{"formula": "CuAgBaS2", "sg": "No. 119", "xc": "DFT (r2SCAN)", "conventional cell volume [Å³]": 210.3, "number of formula units Z": 2}
{"formula": "orthorhombic I", "xc": "revTPSS", "unit cell volume [Å³]": 363.9, "number of atoms in the cell": 8}